Simulation summary

ZrTa2MoS8 in Pmm2
functional: PBEsol+DMFT
γel: 19.93 mJ/(mol K²)

HfVInC in P3̄m1
functional: PBEsol+DMFT
γel: 7.828 mJ/(mol K²)

TiIrGe in Pnma
functional: DFT (r2SCAN)
ΔE_hull: 0.0 meV/atom
cohesive energy: 6.01 eV/atom
DOS at EF: 0.77 per eV per atom
bare electronic specific heat coefficient γ: 5.46 mJ/(mol K²)
ρ_calc: 11.37 g/cm3
E_form (SOC): -0.768 eV/atom

Ti₃Ni₄Sb₄ in I4̄2m
functional: DFT (r2SCAN)
vib. entropy (50 K): 22 J/(mol K)
vib. entropy (100 K): 90 J/(mol K)
vib. entropy (200 K): 224 J/(mol K)
vib. entropy (298 K): 321 J/(mol K)
vib. entropy (600 K): 505 J/(mol K)
vib. entropy (1000 K): 644 J/(mol K)